Computed values

Ga<sub>2</sub>InN<sub>5</sub>Sc<sub>2</sub> (space group C2/m) by PET-OMAD-S (machine-learned potential) → lowest zone-center optical phonon frequency (negative if imaginary) 96.67 cm⁻¹
Ca<sub>5</sub>Sn<sub>3</sub> (space group P6<sub>3</sub>/mcm) by r²SCAN → enthalpy of formation -0.71 eV/atom
Ba<sub>3</sub>CaFe<sub>2</sub>O<sub>9</sub> (space group P6<sub>3</sub>/mmc) by r2SCAN+U → per cent change in a-axis length for a unit-cell volume change of 1 per cent 0.34, percentage change in lattice constant c for a volume change of 1% 0.32
AlCaN<sub>3</sub>Si (space group Cc), on the r2SCAN structure by HSE → calculated band gap 4.73 eV [experiment: AlCaN3Si (orthorhombic, Cmc21): band gap = 4.91 eV]